First-principles data

| formula | symmetry | functional | K$_0$ [GPa] |
|---|---|---|---|
| V$_4$Pt$_5$Zn | P4/mmm, #123 | r2SCAN | 212 |
| BaTb$_2$O$_4$ | Pnma, #62 | r2SCAN | 124 |
| TiTaMnFe | F-43m, #216 | r2SCAN | 230 |
| RbBa$_4$Sb$_3$O | I4/mcm, #140 | r2SCAN+rVV10 | 28 |